At the r²SCAN+SOC level, Ge3Ir2Pd (P4/mmm) shows a cell volume of 89.25 Å³ and a number of atoms in the cell of 6.
At the r²SCAN level, InGa2B2Sb5 (R3m) shows a cell volume (hexagonal axes, 30 atoms) of 769.8 Å³.
At the r²SCAN level, CaPPt (I41md) shows a cell volume (Z = 4) of 234.2 Å³.
According to GGA-PBEsol, CoCu (P4/mmm) has a cell volume of 21.98 Å³, a number of atoms in the cell of 2 and a volume per atom of 10.99 Å³.
At the GGA-PBE level, In2Ga3As5 (R3m) shows a cell volume (hexagonal axes, 30 atoms) of 783.0 Å³ and a volume per atom of 26.10 Å³.
At the GGA-PBE level, MoW (Cmmm) shows a cell volume of 63.76 Å³ and a number of formula units Z of 2.
At the r²SCAN level, B12Ce (Fm-3m) shows a cell volume of 428.0 Å³ and a number of atoms in the cell of 52.
According to GGA-PBEsol, omega-phase Ti has a cell volume (3 atoms) of 49.17 Å³.
At the rigid-ion Morse (force field) level, Mg2O3Zn (P21/m) shows a cell volume (Z = 2) of 112.4 Å³.
At the r²SCAN level, Al6MnPd2 (I4/mmm) shows a cell volume of 310.1 Å³ and a number of atoms in the cell of 18.
At the GGA-PBE level, Cr2HgS4 (Fd-3m) shows a cell volume of 1102 Å³, a number of atoms in the cell of 56 and a volume per atom of 19.68 Å³.
According to GGA-PBEsol, N4Ta3W3 (P4mm) has a cell volume of 114.7 Å³ and a number of formula units Z of 1.